Simulation summary

| formula | symmetry | case | functional | remark | result |
|---|---|---|---|---|---|
| tetragonal Ti2CrIr2NiIn2 | P-4m2, #115 | - | PET-OMat-S (machine-learned potential) | - | ΔH_f -0.3 eV atom⁻¹ |
| Sr3Ga2Ge2 | Immm | - | r2SCAN meta-GGA | - | shear modulus of elasticity 34.6 GPa; elastic modulus (E) 82.7 GPa; Poisson's ratio 0.19; density 4.73 g/cm3; bulk modulus under hydrostatic loading 45.0 GPa; universal anisotropy index A^U 0.15 |
| Pb3GeSi6 | R3m | on the lattice of Sn3GeSi6 | DFT (PBEsol) | - | mean density of states in a window of roughly ±0.2 eV centred on E_F 0.155 states/eV per atom |
| monoclinic BaMg4In8 | C2/m, #12 | neutral H at an interstitial site, 26-site supercell, all Δμ = 0 relative to the elemental phases | AM05 | doubtful: it includes the strain energy of another functional's geometry | ΔE_f 0.3 eV |
| orthorhombic LaYCu2 | Amm2, #38 | - | r²SCAN+SOC | - | mean density of states in a window of roughly ±0.2 eV centred on E_F 0.844 states/eV per atom; average electron speed at the Fermi level 2.882 10⁵ m/s |
| monoclinic Li8AuCd3 | Cm, #8 | - | r2SCAN meta-GGA | - | hyperbolic bandwidth 0.00 eV; average interband dielectric loss factor ε″ over the 800–2500 nm band 27 |
| orthorhombic ScInSe3 | Cmc21, #36 | - | r²SCAN with spin–orbit coupling | The undoped crystal's own electrons and holes change the coefficient by 10 μV/K or more up to 10¹⁹ per cm³ at 900 K, and the second set's often at heavier doping and lower temperature too. Those values hang on the gap, and on giving electrons and holes the same relaxation time. r2SCAN usually makes a gap too narrow. HSE06 gives these bands a gap of 1.29 eV | thermoelectric power of the undoped crystal parallel to the a axis at 600 K -461 uV/K; thermoelectric power of the undoped crystal parallel to the a axis at 900 K -306 uV/K; Seebeck coefficient S_b of the undoped material at 600 K 860 uV/K; Seebeck coefficient S_b of the undoped material at 900 K 620 uV/K; Seebeck coefficient along c at zero doping and T = 600 K -659 uV/K; Seebeck coefficient along c at zero doping and T = 900 K -469 uV/K |
| cubic Cu3V4O12 | Im-3, #204 | - | r²SCAN+U | - | mean Cu Bader volume 8.9 Å³; mean V Bader volume 6.4 Å³; mean O Bader volume 11.1 Å³ |
| triclinic CuNbO3F | P-1, #2 | - | r²SCAN+rVV10 | - | bulk modulus K 101 GPa |
| tetragonal NbTi3Ge2 | I4mm, #107 | - | PET-OMAD-S (machine-learned potential) | - | softest optical mode frequency at q = 0 (negative if unstable) 113.2 cm-1 |
| cubic calcium difluoride | Fm-3m, #225 | Ca vacancy, at the chemical potential limit most favorable to the defect | r²SCAN with HSE06 band edges | - | energy of defect formation with the Fermi level at the gap centre -1.24 eV |
| tetragonal Al3Ag2Cu2 | I4mm, #107 | at the lattice parameters of Co3Ag2Cu2 | DFT (PBEsol) | - | mean density of states in a window of roughly ±0.2 eV centred on E_F 0.244 states/eV per atom |
| (101)-oriented orthorhombic Sc3RuSi3 surface | Pnma, #62 | - | r2SCAN meta-GGA | - | surface formation energy 1.6 J m-2 |
| triclinic C6H22CuN4O8 | P-1, #2 | - | r²SCAN+rVV10 shifted to the HSE06 gap | - | static refractive index n(0) 1.57; ε_inf 2.47; RI at 589 nm 1.58; long-wavelength refractive-index anisotropy 0.104; birefringence Δn at 589 nm 0.109; ν_d 70 |
| ErNi4Au | F-43m | - | r2SCAN meta-GGA | - | shear modulus of elasticity 75.7 GPa; elastic modulus (E) 197 GPa; Poisson's ratio 0.30; density 12.2 g/cm3; bulk modulus under hydrostatic loading 167 GPa; universal anisotropy index A^U 0.04 |
| monoclinic Na2In2GeSe6 | Cc, #9 | - | r²SCAN+rVV10 | - | a 12.725 Å; lattice constant b 8.096 Å; lattice parameter c 12.822 Å; crystallographic angle β 108.90 deg |
| (100)-oriented PbFCl-type cerium(III) oxychloride surface | - | thickness t = 4.0 Å | MS0 | - | largest local magnetic moment (spin contribution) 0.911 Bohr magnetons |
| monoclinic ordered Cs0.5Rb0.5AlS2 | C2, #5 | uniaxial [010] strain of -2% | r2SCAN meta-GGA | without LO-TO splitting | top zone-centre optical mode 528 cm-1 |
| (100)-oriented tetragonal ZrRhCuSi2 surface | I-4m2, #119 | thickness t = 7.5 Å | BLYP | - | work function Φ 4.1 eV |
| cubic Ba2ThGeO6 | Fm-3m, #225 | - | HSE06 hybrid DFT | - | calculated direct band gap 5.97 eV |
| (111)-oriented monoclinic Y4CuTe2Se surface | P2/m, #10 | Y termination above Y and CuTe2Se | r²SCAN+rVV10 | - | out-of-plane displacement of outer yttrium atoms (positive away from the slab centre) -0.27 Å |
| CaEu(OH)2I2 | Cm | - | r²SCAN shifted to the HSE06 gap | - | refractive index at 589 nm at 9° to the c axis 1.86; n (E ∥ b, λ = 589 nm) 1.88; RI at 589 nm (almost normal to the bc plane) 1.89 |
| monoclinic Y2Mo4O15 | P21/c, #14 | conduction electrons | HSE06 with spin–orbit coupling | - | maximum power factor divided by relaxation time at 300 K 3.2 ×10¹⁰ W/(m K² s) |
| Sc0.5Dy0.5AlO3 | Pnma | random alloy | HSE06 hybrid DFT | 4f levels left out | calculated band gap 6.6 eV |